Calculations on monoclinic CoSiF8 in C2/m with r²SCAN+U yield a unit cell volume (20 atoms) of 230.2 Å³. Calculations on bcc Cr with DFT (LDA) yield a cell volume (2 atoms) of 21.73 Å³. With PET-OMAD-S (machine-learned potential), we obtain for Cd2MgZnS2Se2 in Pm a unit cell volume (8 atoms) of 195.1 Å³. Calculations on tetragonal Y2Ag3 in I4/mmm with DFT-r2SCAN yield a unit cell volume (Z = 2) of 223.4 Å³. Calculations on orthorhombic TiWCoPt in Pmmm with vdW-DF3-opt2 yield a cell volume V (4 atoms) of 55.83 Å³. Calculations on monoclinic SiC in C2 with DFT-PBEsol yield a unit cell volume (Z = 6) of 126.8 Å³. Calculations on triclinic Pr2Mo4O15 in P-1 with r²SCAN+rVV10 yield a cell volume V of 641.3 Å³, a number of formula units Z of 2 and a volume per atom of 15.27 Å³. With rVV10, we obtain for VPt3S2Se6 in Pm a unit cell volume of 253.8 Å³, a number of formula units Z of 1 and a volume per atom of 21.15 Å³. Calculations on Ca6Cu2PdAu3 in Cmmm with DFT-r2SCAN yield a volume of the conventional unit cell of 544.3 Å³ and a number of formula units Z of 2. Calculations on tetragonal Ti3Co4 in I4/mmm with BEEF-vdW yield a cell volume of 185.5 Å³ and a number of formula units Z of 2. Calculations on monoclinic FeNO4 in C2 with DFT-PBEsol yield a unit cell volume (12 atoms) of 143.6 Å³. With MACE-MPA-0 (machine-learned potential), we obtain for tetragonal LiMg6FeO8 in P4/mmm a volume of the unit cell (Z = 1) of 156.0 Å³. Calculations on rhombohedral Hf2Zr2TiO10 in R3m with DFT-r2SCAN yield a volume of the conventional unit cell (hexagonal axes) of 472.8 Å³ and a number of atoms in the cell of 45. With optB88-vdW, we obtain for zinc-blende GaAs a unit-cell volume of 188.6 Å³, a number of atoms in the cell of 8 and a volume per atom of 23.58 Å³. With optB86b-vdW, we obtain for VMoN in P4/nmm a unit-cell volume (6 atoms) of 66.16 Å³. With DFT-PBE, we obtain for cubic Cr3Co2Si in Fd-3m a unit-cell volume (Z = 16) of 1108 Å³ and a volume per atom of 11.54 Å³.